With DFT-PBEsol, we obtain for Ti2VMoC4 (space group R3m) a cell volume V (hexagonal axes) of 231.5 Å³, a number of formula units Z of 3 and a volume per atom of 9.644 Å³.
With HSE12s, we obtain for Na3LiO4 (space group Amm2) a unit cell volume (16 atoms) of 218.9 Å³.
With DFT-HSE06, we obtain for Cu4Si (space group Im-3m, cubic) a unit-cell volume (Z = 2) of 154.4 Å³.
With r2SCAN+D3(BJ), we obtain for Mo2Se3Te (space group Cm, monoclinic) a unit cell volume of 544.6 Å³, a number of formula units Z of 4 and a volume per atom of 22.69 Å³.
Calculations on alpha-trizinc diphosphide (space group P42/nmc, tetragonal) with SevenNet-0 (machine-learned potential) yield a cell volume of 756.8 Å³, a number of atoms in the cell of 40 and a volume per atom of 18.92 Å³.
Calculations on CsRbV2N4 (space group F-43m) with DFT-r2SCAN yield a volume of the unit cell of 567.1 Å³ and a number of formula units Z of 4.
Calculations on Cr3Si-type V3Ge with HSEsol yield a cell volume of 103.8 Å³ and a number of atoms in the cell of 8.
Calculations on Zr2PtNiSi4 (space group Cmc21) with DFT-r2SCAN yield a conventional cell volume of 504.9 Å³ and a number of formula units Z of 4.